First-principles data

When a titanium-on-indium antisite in monoclinic Ti$_2$In$_2$O$_7$ (space group C2/m) is calculated with r2SCAN with HSE06 band edges (remark: further charges may be stable), the charge-state transition level (+/0) referenced to the VBM is 3.94 eV and the charge-state transition level (+/0) under the CBM is 0.92 eV.
When a substitutional fluorine impurity at the selenium site in cubic Zn$_4$TeSe$_3$ (space group P-43m) is calculated with HSE06, the charge-state transition level (+/-) referenced to the VBM is 1.64 eV and the charge-state transition level (+/-) under the CBM is 0.49 eV.
When a hydrogen interstitial defect in triclinic TaTe$_4$I (space group P-1) is calculated with r2SCAN+rVV10 with HSE06 band edges (remark: further charges may be stable), the charge-state transition level (+/-) referenced to the VBM is 0.58 eV and the charge-state transition level (+/-) under the CBM is 0.09 eV.
We ran r2SCAN+rVV10 with HSE06 band edges on substitutional oxygen on the phosphorus site (O_{P}) in Bi1 P1 Sr2 Zn1 (space group P21/m, No. 11) and found that its charge-state transition level (+/0) referenced to the VBM is 0.41 eV, its charge-state transition level (+/0) under the CBM is 0.42 eV, its charge-state transition level (0/-) referenced to the VBM is 0.60 eV and its charge-state transition level (0/-) under the CBM is 0.23 eV.
When a substitutional magnesium impurity at the gallium site in tetragonal Ga$_2$ZnS$_4$ (space group P-42m) is calculated with r2SCAN with HSE06 band edges (remark: further charges may be stable), the charge-state transition level (0/-) referenced to the VBM is 0.67 eV and the charge-state transition level (0/-) under the CBM is 2.50 eV.
When an oxygen-site vacancy in monoclinic Tm$_4$O$_7$BCl (space group P2$_1$/c) (Wyckoff 4e, x = 0.08, y = 0.62, z = 0.59) is calculated with HSE06 (remark: further charges may be stable; 4f levels left out), the charge-state transition level (-/2-) referenced to the VBM is 6.09 eV and the charge-state transition level (-/2-) under the CBM is 0.45 eV.
We ran HSE06 on a substitutional silicon impurity at the germanium site in Ge–O glass (33.3 at.% Ge and 66.7 at.% O) (averaged over sites) (remark: this method failed its lab check; a learned potential made the glass; only 3 of 6 sites gave a value; the carrier often lies away from the defect) and found that its charge-state transition level (-/2-) referenced to the VBM is 4.47 eV and its charge-state transition level (-/2-) under the CBM is 0.69 eV.
We ran HSE06 on a substitutional lithium impurity at the cadmium site in sphalerite-type CdTe and found that its charge-state transition level (0/-) referenced to the VBM is 0.07 eV and its charge-state transition level (0/-) under the CBM is 1.50 eV. When CdTe (F-43m) is measured, the defect level above the valence band is 58 meV (for Li, acceptor, Cd site, photoluminescence) and the defect level above the valence band is 0.0578 eV (for Li, acceptor, substitutional, photoluminescence).